compound  space group  theory  interlayer d-spacing of the bulk [Å]  closest interlayer contact distance [Å]
ScHfTe4  P2/m  r2SCAN+rVV10  6.66  3.88